When the (001) surface of Ti4VN4 (I4/m) (4.2 Å film) is calculated with r2SCAN+D3(BJ), the work function φ is 2.90 eV. We ran DFT-r2SCAN on ditantalum silicide(101) (I4/mcm) and found that its work function φ is 3.98 eV.